DFT-r2SCAN predicts that RhCd₆O₈ in Fm-3m, #225 has a DOS(EF) of 0.22 per eV per atom.